First-principles data

* rhombohedral SeTe3Zn4 (#160), (11-20) surface: r²SCAN γ_surf 0.3 J/m^2
* CsPbInSe3 (Cmcm): r²SCAN+rVV10 zz component of the In electric-field-gradient tensor in its principal axis system -12.3 ×10²¹ V/m², asymmetry parameter η of the In EFG tensor 0.35, magnitude of the In quadrupole coupling constant 230 MHz, highest ν_NQR(In) 38.0 MHz
* orthorhombic AgCaSi3Sr (#69): r²SCAN elastic constant C11 173 GPa, elastic constant C12 22.7 GPa, elastic constant C13 43.7 GPa, elastic constant C22 96.0 GPa, elastic constant C23 20.0 GPa, elastic constant C33 175 GPa
* Sc4HfSb5 (Immm): r²SCAN+rVV10 formation energy -1.0 eV/atom
* hexagonal Ga3Ni2Ti3 (#189): r²SCAN formation energy -0.5 eV/atom
* rhombohedral Be3S3SeZn (#160): r²SCAN formation energy -1.0 eV/atom
* CsSrGaCl6 (P312): r²SCAN conduction-band effective mass 0.93 m₀
* hexagonal MgNiY (#189): r²SCAN unscreened Drude ħω_p 3.33 eV, minimum unscreened ħω_p over polarizations 2.78 eV, lowest volume plasmon energy Ep 12.96 eV, localized surface plasmon resonance quality factor −ε1/ε2 at 633 nm 0.34, solar energy absorption of an opaque layer 35 %, T_vis of a 10 nm film 25 %
* monoclinic Cl5LiPuTl (#15): r²SCAN+U theoretical smallest direct band-gap energy Eg,dir 1.99 eV, theoretical band gap including spin-orbit coupling 1.87 eV
* NiP2 (Pnnm): r²SCAN ρ × λ (worst axis) 38.3 ×10⁻¹⁶ Ω m²
* La4PtSn (P21/m): r²SCAN net magnetic moment μ 0.0 μB/atom
* orthorhombic HfLa2O5 (#63), 300 K: r²SCAN lattice thermal conductivity κL 5.6 W m-1 K-1, phonon thermal conductivity of the isotopically pure crystal 5.6 W m-1 K-1, polycrystalline lattice thermal conductivity (100 nm grain size) 4.0 W m-1 K-1, lattice heat diffusivity 2.9 mm²/s, CV per unit volume 1.95 MJ/(m³ K), Cv-weighted anharmonic phonon linewidth as % of frequency 2.5
* rhombohedral Ac3AsSe3 (#161), neutral selenium vacancy: r²SCAN total magnetic moment change ΔM upon vacancy formation 0.00 μB
* orthorhombic AgAl3Ca4 (#25): r²SCAN bulk modulus K 35 GPa
* monoclinic AgFeMo2O8 (#15): HSE06 maximum absolute local magnetic moment on Fe (atomic-sphere integration) 4.05 μB
* Zr5Ru4Ga (P4/mmm): r²SCAN ⟨ε2^inter⟩ (800–2500 nm) 44